First-principles data

Task: estimate the DFT-r2SCAN result for Al<sub>6</sub>Pt<sub>2</sub>NiRu<sub>3</sub> [Cmmm, orthorhombic].
Answer: volume of the conventional unit cell (Z = 2) 320.4 Å³ and volume per atom 13.35 Å³

Q: What does DFT-r2SCAN give for Zr<sub>2</sub>Sc<sub>6</sub>CN<sub>6</sub> [Fm-3m, cubic]?
A: The volume of the unit cell (Z = 4) is 753.0 Å³.

Q: What does PET-OMAD-S (machine-learned potential) give for NiO [Fm-3m]?
A: The volume of the conventional unit cell (8 atoms) is 68.91 Å³.

Task: estimate the DFT-r2SCAN result for Pb<sub>2</sub>B<sub>2</sub>O<sub>5</sub> [P1, triclinic].
Answer: unit cell volume (27 atoms) 365.0 Å³ and volume per atom 13.52 Å³

Task: estimate the r²SCAN+rVV10 result for Pd<sub>5</sub>Cl<sub>14</sub> [C2/m, monoclinic].
Answer: cell volume V 870.6 Å³, number of atoms in the cell 38 and volume per atom 22.91 Å³

Q: What does PET-OMat-S (machine-learned potential) give for SnCdMg<sub>3</sub>O<sub>6</sub> [R3m, rhombohedral]?
A: The volume of the conventional unit cell (hexagonal axes) is 456.0 Å³ and the number of atoms in the cell is 33.

Q: What does DFT-r2SCAN give for K3CrO3F3 [R3]?
A: The unit-cell volume (hexagonal axes, Z = 3) is 478.2 Å³.

Q: What does DFT-r2SCAN give for B2 TiPd [Pm-3m]?
A: The cell volume is 31.46 Å³ and the number of atoms in the cell is 2.

Q: What does r²SCAN+rVV10 give for CuTe [P4/nmm, tetragonal]?
A: The unit cell volume (Z = 2) is 90.68 Å³.

Q: What does DFT-PBEsol give for Ca3Ag3As2P [P-6]?
A: The conventional cell volume (9 atoms) is 181.3 Å³.

Task: estimate the r²SCAN+D3(BJ) result for HBiS<sub>2</sub> [C2/m, monoclinic].
Answer: conventional cell volume 376.7 Å³ and number of formula units Z 4

Task: estimate the DFT-PBEsol result for CuNiCo<sub>4</sub> [P-6, hexagonal].
Answer: conventional cell volume (6 atoms) 63.14 Å³

Q: What does DFT-r2SCAN give for MgBa<sub>3</sub>Si<sub>2</sub>O<sub>8</sub> [P-3m1, trigonal]?
A: The conventional cell volume is 199.1 Å³ and the number of formula units Z is 1.

Task: estimate the DFT-r2SCAN result for CoBa<sub>2</sub>H<sub>6</sub> [Fm-3m, cubic].
Answer: cell volume (36 atoms) 484.2 Å³

Q: What does DFT-r2SCAN give for RbSe [Immm, orthorhombic]?
A: The conventional cell volume (8 atoms) is 339.7 Å³.

Q: What does PET-OMAD-S (machine-learned potential) give for Be [P63/mmc]?
A: The unit-cell volume (2 atoms) is 15.64 Å³.

Task: estimate the r²SCAN+rVV10 result for TlFeSe2 [C2/m].
Answer: unit-cell volume (16 atoms) 414.7 Å³ and volume per atom 25.92 Å³

Q: What does CHGNet 0.3.0 (machine-learned potential) give for InAlN<sub>2</sub> [R3m, rhombohedral]?
A: The unit-cell volume (hexagonal axes) is 159.4 Å³, the number of formula units Z is 3 and the volume per atom is 13.28 Å³.

Q: What does GFN1-xTB (tight binding) give for Nb<sub>2</sub>S [P4/nmm, tetragonal] (remark: doubtful: it relaxed to a cell whose proportions differ from the given one's by over 8%)?
A: The cell volume V is 101.4 Å³, the number of atoms in the cell is 6 and the volume per atom is 16.90 Å³.

Q: What does DFT-PBE give for chalcopyrite GaCuS<sub>2</sub>?
A: The unit cell volume is 311.2 Å³ and the number of formula units Z is 4.

Task: estimate the DFT-r2SCAN result for AgCaSb [P6<sub>3</sub>mc, hexagonal].
Answer: unit cell volume (Z = 2) 150.0 Å³

Q: What does DFT (LDA) give for AlNiMn [P4/nmm, tetragonal]?
A: The cell volume is 65.79 Å³ and the number of atoms in the cell is 6.

Task: estimate the r²SCANh result for Zr<sub>2</sub>HgO<sub>4</sub>F<sub>2</sub> [C2/m, monoclinic].
Answer: conventional cell volume 261.4 Å³, number of atoms in the cell 18 and volume per atom 14.52 Å³

Task: estimate the r²SCAN+rVV10 result for BaTlI<sub>3</sub> [Cmcm, orthorhombic].
Answer: volume of the unit cell (20 atoms) 915.2 Å³

Q: What does DFT-r2SCAN give for ZrNb3C2N2 [Pm]?
A: The unit cell volume (8 atoms) is 92.71 Å³.

Q: What does HSE06+D3(BJ) give for Sn<sub>4</sub>Ti [Cmmm, orthorhombic]?
A: The cell volume V (10 atoms) is 237.4 Å³.

Task: estimate the optB86b-vdW result for LaSI [R-3m, rhombohedral].
Answer: unit cell volume (hexagonal axes) 625.9 Å³, number of formula units Z 6 and volume per atom 34.77 Å³

Task: estimate the DFT-r2SCAN result for SrRhZn3 [P4/nmm].
Answer: unit cell volume (10 atoms) 205.9 Å³ and volume per atom 20.59 Å³

Task: estimate the rVV10 result for Ba3Sr2Ti5O15 [C2/m].
Answer: unit-cell volume 640.0 Å³, number of formula units Z 2 and volume per atom 12.80 Å³

Q: What does DFT-r2SCAN give for K2NaPdF6 [I4/mmm]?
A: The cell volume is 298.4 Å³, the number of formula units Z is 2 and the volume per atom is 14.92 Å³.

Task: estimate the DFT-r2SCAN result for BiMn [P4/mmm, tetragonal].
Answer: cell volume (2 atoms) 46.40 Å³

Task: estimate the r²SCAN+D3(BJ) result for La2AgP2O [C2/m].
Answer: unit cell volume (Z = 4) 500.3 Å³ and volume per atom 20.84 Å³